Computed values

| compound | space group | method | net moment [μB per atom] |
|---|---|---|---|
| Cs<sub>2</sub>K<sub>2</sub>TeO<sub>5</sub> | P4<sub>2</sub>/mnm, #136 | r2SCAN | 0.00 |